Computed values

Ag2GaBTe4 [I-4] was studied in PET-OMAD-S+D3(BJ) (machine-learned potential), where its Hill shear modulus equals 18.30 GPa, its VRH Young's modulus equals 49.89 GPa, its elastic modulus C11 equals 83.00 GPa, its elastic modulus C12 equals 53.50 GPa, its elastic modulus C13 equals 51.78 GPa and its elastic modulus C33 equals 69.50 GPa.